crystal, space group, method, result
tetragonal ordered Hf0.5Ti0.5O2, "P-421m, #113", r2SCAN meta-GGA, unit-cell volume (12 atoms) 137.6 Å³
14H-SiC, "P3m1, #156", PET-MAD-S 1.6 (machine-learned potential), unit-cell volume (Z = 14) 289.8 Å³
tetragonal Cr2Ni5Pt, "I4/mmm, #139", DFT (PBEsol), unit-cell volume 182.4 Å³; number of atoms in the cell 16
tetragonal Mg2HgAs2, "I41/acd, #142", r2SCAN meta-GGA, unit-cell volume (160 atoms) 3946 Å³
rhombohedral HfCuAg3Zn, "R3m, #160", r2SCAN meta-GGA, "unit-cell volume (hexagonal axes, Z = 3) 303.3 Å³"
trigonal MgZn5O6, "P3m1, #156", SevenNet-0 (machine-learned potential), unit-cell volume (12 atoms) 148.5 Å³
cubic LiAg3Cl4, "Pm-3m, #221", r2SCAN+D3(BJ), unit-cell volume (8 atoms) 161.8 Å³
rhombohedral Zn2In2O5, "R3m, #160", PBEsol+D3, unit-cell volume (hexagonal axes) 349.1 Å³; number of formula units Z 3; volume per atom 12.93 Å³
bcc Ag, -, DFT (PBE), unit-cell volume (2 atoms) 35.98 Å³; volume per atom 17.99 Å³
monoclinic Rb3Co4O8, "C2, #5", r2SCAN+U, unit-cell volume (30 atoms) 520.2 Å³
tetragonal MgZrGa2, "P4/mmm, #123", HSE06 hybrid DFT, unit-cell volume 71.62 Å³; number of formula units Z 1
monoclinic Al3Te4, "C2/m, #12", DFT-LDA, unit-cell volume (14 atoms) 359.2 Å³; volume per atom 25.65 Å³
ScNbRh2Bi2, Pmn21, r2SCAN meta-GGA, unit-cell volume (12 atoms) 254.5 Å³
hexagonal SbF3, "P63/mmc, #194", HSE06 hybrid DFT, unit-cell volume (8 atoms) 97.40 Å³
CsCl-type TiRu, -, PW91, unit-cell volume (2 atoms) 29.22 Å³
tetragonal Sr4PBiO, "I4mm, #107", DFT (PBEsol), unit-cell volume 399.6 Å³; number of atoms in the cell 14